Computed values

Calculations on In₃GeO₆ (Ia3̄) with r2SCAN+rVV10 yield a unit cell volume of 994.4 Å³ and a number of formula units Z of 8.